First-principles data

MnTbGe in #62 was studied in r2SCAN meta-GGA, where its cell volume (12 atoms) equals 240.8 Å³.
Within optB88-vdW, GaNiHf$_4$N$_2$ in #187 is found to have a unit cell volume of 119.4 Å³ and a number of atoms in the cell of 8.
Within r2SCAN+U, FeNiCsF$_6$ in #74 is found to have a unit cell volume of 558.4 Å³ and a number of atoms in the cell of 36.
Within r2SCAN+rVV10, PtPbF$_8$ in #2 is found to have a cell volume V of 129.3 Å³ and a number of atoms in the cell of 10.
Bi$_{12}$Pd$_4$Ba in #204 was studied in r2SCAN+rVV10, where its cell volume V (34 atoms) equals 976.1 Å³ and its volume per atom equals 28.71 Å³.
Zr2IrNi3Si4 in P-4m2 was studied in r2SCAN meta-GGA, where its cell volume V (Z = 1) equals 139.6 Å³.
Within DFT (PBE), W in Pm-3n is found to have a cell volume (8 atoms) of 131.0 Å³ and a volume per atom of 16.38 Å³.
CsTlCuCl4 in P21/m was studied in r2SCAN+U+rVV10, where its unit cell volume equals 407.1 Å³, its number of formula units Z equals 2 and its volume per atom equals 29.08 Å³.
NaRbGeF$_6$ in #149 was studied in r2SCAN meta-GGA, where its unit cell volume equals 154.3 Å³, its number of atoms in the cell equals 9 and its volume per atom equals 17.15 Å³.
Within r2SCAN+D4, AlGa$_5$P$_6$ in #156 is found to have a volume of the conventional unit cell (Z = 1) of 241.0 Å³.
Ga$_5$Ag$_7$Mg$_4$ in #215 was studied in DFT (PBE), where its cell volume V (Z = 1) equals 285.9 Å³.
Within DFT (PBEsol), defect stannite In$_2$ZnSe$_4$ in #121 is found to have a unit cell volume (14 atoms) of 370.8 Å³.